Within r2SCAN, Cu₈Ge (space group I4/mmm, #139) is found to have an elastic shear modulus of 48 GPa and an E-modulus of 130 GPa.